| Crystal | Symmetry | System | Functional | Superconducting transition temperature from anisotropic Eliashberg theory in r2SCAN, including any correction for spin-orbit coupling [K] |
|---|---|---|---|---|
| MgN2 | No. 166 | spin-orbit: if heavy | anisotropic Eliashberg theory in r²SCAN | 3.5 |